Compound; Case; Functional; Remark; Electron barrier height [eV]; Barrier height for hole injection from the contact [eV]
substitutional Sn on the Ge/Si site at the NiSi0.5Ge0.5(010)/Si0.5Ge0.5(001) interface; 1.62×10¹⁴ per cm²; r2SCAN; "an idealized interface; this method failed its lab check"; 0.51; 0.09